Computed values

alpha-manganese molybdate
functional: r2SCAN+U
formation energy: -2.0 eV/atom
lab value: formation enthalpy -1192 kJ/mol (298 K)

tetragonal Ba₂Pd in I4/mmm
functional: HSE06
formation energy: -0.4 eV/atom

monoclinic Sr₂CuRh₃O₈ in Cm
functional: r2SCAN
formation energy: -1.5 eV/atom

NbVNi12In2 in I4/mmm
functional: r2SCAN
formation energy: -0.2 eV/atom

hexagonal RbZnP in P6₃/mmc
functional: r2SCAN
formation energy: -0.6 eV/atom

monoclinic NaMgBO₃ in C2/m
functional: r2SCAN
formation energy: -2.6 eV/atom

trigonal ZrNb₂C₃ in P3̄m1
functional: r2SCAN
formation energy: -0.8 eV/atom

triclinic SbS₃ in P1̄
functional: HSE06+D3(BJ)
remark: doubtful: it includes the strain energy of another functional's geometry
formation energy: -0.1 eV/atom

monoclinic ordered NbAs₀.₅P₀.₅ in Pc
functional: PET-OMat-S+D3(BJ) (machine-learned potential)
formation energy: -0.9 eV/atom

trigonal TaGeAs in P3₂12
functional: LDA
formation energy: -0.2 eV/atom

LaNi2Ge in R-3m
functional: r2SCAN
formation energy: -0.6 eV/atom

M-type holmium tantalate
functional: r2SCAN
formation energy: -3.6 eV/atom